PmHoO₂Te (P2₁/m) / r²SCAN / conventional cell volume: 210.6 Å³ / number of formula units Z: 2 / volume per atom: 21.06 Å³
WS₄ (P1̄) / r2SCAN+rVV10 / volume of the unit cell: 202.6 Å³ / number of atoms in the cell: 10 / volume per atom: 20.26 Å³
CaNb₂O₆ (C2/m) / MS-B86bl / cell volume (18 atoms): 256.9 Å³
Mg₂AsBr (R3m) / r2SCAN+rVV10 / unit-cell volume (hexagonal axes): 338.2 Å³ / number of formula units Z: 3
Ag₁₂Bi₃Sn (P4/mmm) / r²SCAN / unit cell volume (16 atoms): 320.6 Å³
scheelite HfGeO₄ / r²SCAN / conventional cell volume (Z = 4): 247.9 Å³ / volume per atom: 10.33 Å³
NbTaSTe₃ (P3m1) / vdW-DF-cx / unit cell volume: 149.0 Å³ / number of formula units Z: 1
Ir₂Pd (I4/mmm) / PET-OMAD-S (machine-learned potential) / unit-cell volume (6 atoms): 85.25 Å³
Ca₂Ta₂O₇ (C2) / RPBE / unit-cell volume: 4192 Å³ / number of formula units Z: 28
CuGaSiO₄ (Cc) / r2SCAN+D4 / unit cell volume (Z = 4): 311.5 Å³
Ca₃Mg₂Cu₂As₄ (P3̄m1) / HSE / cell volume V: 236.4 Å³ / number of formula units Z: 1 / volume per atom: 21.49 Å³
Sr₂PtAgP₂ (Pmma) / r2SCAN+rVV10 / volume of the unit cell (12 atoms): 268.3 Å³
InGaS2Se (Cm) / r2SCAN+D3(BJ) / unit cell volume (Z = 2): 245.4 Å³
Pb3TiO4 (Cm) / r2SCAN+U+rVV10 / conventional cell volume (Z = 6): 827.5 Å³
CaRhNiSi₂ (I4̄m2) / MACE-MPA-0 (machine-learned potential) / cell volume (10 atoms): 161.8 Å³ / volume per atom: 16.18 Å³
GdN (Fm3̄m) / r²SCAN / unit-cell volume: 123.0 Å³ / number of atoms in the cell: 8 / volume per atom: 15.38 Å³